Q: What does r2SCAN meta-GGA give for hexagonal ScPdSi (P$\bar{6}$2m)?
A: The phonon-limited resistivity at 300 K is 36.3 μΩ cm.

Q: What does HSE06 + spin-orbit coupling give for conduction-band electrons in rhombohedral Rb$_2$Sn$_2$O$_3$ (R$\bar{3}$m)?
A: The highest power factor over relaxation time (with a coefficient of at least 100 microvolt per K, 300 K) is 2.6 ×10¹⁰ W/(m K² s), the highest power factor over relaxation time (with a coefficient of at least 100 microvolt per K, 600 K) is 14 ×10¹⁰ W/(m K² s) and the highest power factor over relaxation time (with a coefficient of at least 100 microvolt per K, 900 K) is 31 ×10¹⁰ W/(m K² s).

Task: estimate the r2SCAN meta-GGA result for Ni5AlP (P4/mmm).
Answer: energy of formation -0.54 eV/atom

Task: estimate the r2SCAN meta-GGA result for orthorhombic Li$_3$GaP$_2$ (Ibam).
Answer: energy above hull 78 meV/atom, cohesive energy 3.06 eV/atom and density 2.56 g/cm³
When Li3GaP2 (fluorite type) is measured, the density is 2.48 g/cm³.

Task: estimate the r2SCAN meta-GGA result for tetragonal YCu$_4$As$_2$ (P4$_2$/mnm).
Answer: wavelength (dip in reflectance) 660 nm and reflectance (dip in reflectance) 44 %

Task: estimate the r²SCAN+rVV10 result for rhombohedral RbLuS$_2$(0001) grown on hexagonal MoTe$_2$(0001).
Answer: work of separation 0.222 J/m², shortest distance across 3.64 Å and interface dipole -2.21 eV

Q: What does r²SCAN+U give for RaNi2(AsO4)2 (R-3)?
A: The hole mass (in the ab plane) is 6.9 m_e and the hole mass (along c) is 7.1 m_e.

Q: What does r2SCAN meta-GGA give for hexagonal NbNiCu (P$\bar{6}$m2)?
A: The quadrupole coupling size (Ni) is 4.52 MHz, the highest NQR line (Ni) is 2.26 MHz, the field gradient Vzz (Cu) is 3.72 ×10²¹ V/m², the field gradient's asymmetry (Cu) is 0.00, the quadrupole coupling size (Cu) is 19.8 MHz and the highest NQR line (Cu) is 9.88 MHz.

Task: estimate the r2SCAN meta-GGA result for monoclinic NiZn$_2$Si$_2$ (C2/m).
Answer: states at the Fermi level 0.23 per eV per atom

Task: estimate the r²SCAN+rVV10 result for tetragonal KBaUS$_4$ (I4mm).
Answer: energy above hull 38 meV/atom, cohesive energy 4.93 eV/atom, density 4.29 g/cm³ and formation energy with spin-orbit coupling -1.876 eV/atom

Task: estimate the r²SCAN + spin-orbit coupling result for tetragonal Zr$_4$CoZn$_3$ (P4/mmm).
Answer: orbital moments (spins along c, Co) 0.054 μB and orbital moments (spins along a, Co) 0.056 μB

Task: estimate the DFT (PBEsol) result for monoclinic NaCrTiS$_4$ (Cm).
Answer: volume 19.6 Å³/atom

Q: What does r2SCAN meta-GGA give for monoclinic Zr$_2$CoAs (P2$_1$/m)?
A: The resistivity times mean free path along worst axis is 29.6 ×10⁻¹⁶ Ω m².

Task: estimate the r2SCAN meta-GGA result for CaGd2O4 (Cmcm).
Answer: energy above hull 92 meV/atom, cohesive energy 6.56 eV/atom and density 6.76 g/cm³

Q: What does r2SCAN meta-GGA give for monoclinic Rb$_5$IrO$_6$ (C2/m)?
A: The volume is 18.9 Å³/atom.

Task: estimate the r²SCAN+U shifted to the HSE06 gap result for K2NiSnO4 (C2).
Answer: onset of direct absorption at 1 per μm 3.09 eV, calculated onset above band gap 0.12 eV, onset of direct absorption at 10 per μm 4.32 eV, direct absorption at 589 nm 0.00 per μm and efficiency of an ideal solar cell 0.5 μm thick by direct absorption 3.4 %

Q: What does r²SCAN + spin-orbit coupling give for tetragonal MnNi$_2$Pt (P4/mmm)?
A: The orbital moments (spins along c, Ni) is 0.041 μB.

Task: estimate the r²SCAN shifted to the HSE06 gap result for CuZrNS (R-3m).
Answer: calculated onset above band gap 1.50 eV, onset of direct absorption at 10 per μm 3.11 eV, direct absorption at 589 nm 0.00 per μm and efficiency of an ideal solar cell 0.5 μm thick by direct absorption 2.6 %

Task: estimate the r2SCAN meta-GGA result for monoclinic Li$_3$NpTi$_2$Se$_6$ (C2/m).
Answer: calculated band gap with spin-orbit coupling 0.00 eV

Task: estimate the WC result for CoCu2Al2 (I4/mmm).
Answer: net moment 0.29 μB/atom

Task: estimate the r2SCAN meta-GGA result for SrLaMg4Pt2 (Amm2).
Answer: permittivity at 633 nm (ε1) -6.5 and permittivity at 633 nm (ε2) 17

Task: estimate the r2SCAN meta-GGA result for the (110) surface of orthorhombic Sm$_2$RhGe$_3$ (Fmmm).
Answer: surface energy 1.11 J/m2

Task: estimate the r2SCAN meta-GGA result for zinc-blende cobalt mononitride.
Answer: strongest Raman line 609 cm-1

Q: What does r2SCAN meta-GGA give for a random mixed crystal of Sc$_5$Si$_{0.75}$Sn$_{2.25}$ (P6$_3$/mcm)?
A: The energy of formation is -0.75 eV/atom.

Q: What does r2SCAN meta-GGA give for triclinic Rb$_5$Co$_2$O$_4$ (P$\bar{1}$)?
A: The energy above hull is 4 meV/atom, the cohesive energy is 3.47 eV/atom and the density is 4.01 g/cm³.

Q: What does r2SCAN meta-GGA give for the (102) surface of tetragonal Sr$_2$ZrTiN$_4$ (P4/nmm)?
A: The surface energy is 1.24 J/m2.

Task: estimate the r2SCAN meta-GGA result for orthorhombic GdCuSi$_2$ (Cmcm).
Answer: states at the Fermi level 0.22 per eV per atom

Task: estimate the r²SCAN+U result for tetragonal Cs$_3$MnF$_7$ (P4/mbm).
Answer: mean phonon frequency (Cs) 61 cm-1, mean phonon frequency (Mn) 383 cm-1 and mean phonon frequency (F) 272 cm-1

Task: estimate the r2SCAN meta-GGA result for cubic Rb$_3$Cd$_4$F$_{12}$ (Im$\bar{3}$m).
Answer: mean Bader basin volume (Rb) 24.4 Å³, mean Bader basin volume (Cd) 13.6 Å³ and mean Bader basin volume (F) 15.5 Å³

Q: What does r2SCAN meta-GGA give for tetragonal Ta$_4$ZnGa (P4/mcc)?
A: The volume is 16.6 Å³/atom.

Task: estimate the r²SCAN+rVV10 result for YAgBi2 (P4/nmm).
Answer: mean Bader basin volume (Y) 17.4 Å³, mean Bader basin volume (Ag) 21.5 Å³ and mean Bader basin volume (Bi) 32.4 Å³

Task: estimate the r2SCAN meta-GGA result for orthorhombic La$_2$BiTe (Cmme) (+1.5% biaxial strain in the (001) plane).
Answer: longest distance from Te to its first shell of neighbours 3.361 Å and strain normal to the (001) plane -1.150 %